Simulation summary

We ran vdW-DF-cx on La2Sc2BiSb (I4mm, #107) and found that its cell volume (12 atoms) is 344.9 Å³. We ran PBEsol on RuPt2 (I4/mmm, #139) and found that its cell volume is 86.66 Å³, its number of formula units Z is 2 and its volume per atom is 14.44 Å³.